[HSE06 with spin-orbit coupling] ZnGeSb2 [Pmma]: SOC-included electronic gap at the HSE06 level = 0.00 eV, E_inv (HSE06, negative for inverted bands) = -0.49 eV